Simulation summary

Calculations on hexagonal FeCo7 (P-6m2, hexagonal) with r2SCAN meta-GGA yield a magnetisation μ0M in r2SCAN of 2.04 T, a self-consistent anisotropy field in r2SCAN of -3.4 T, a self-consistent bound on the energy product in r2SCAN of 0 kJ/m³ and a self-consistent magnetic hardness κ in r2SCAN of 0.00.